InGa5B2Sb8 (R3m) by r2SCAN => cell volume V (hexagonal axes) 1290 Å³, number of formula units Z 3
LaNaO₆SbSc (Pc) by HSE06 => cell volume V 250.8 Å³, number of formula units Z 2